Simulation summary

- tetragonal sodium rhodium oxide (Na3RhO4) (I4/mmm): DFT-r2SCAN cell volume V (16 atoms) 208.4 Å³, volume per atom 13.03 Å³
- Pt (Fm-3m): revPBE cell volume V 63.15 Å³, number of atoms in the cell 4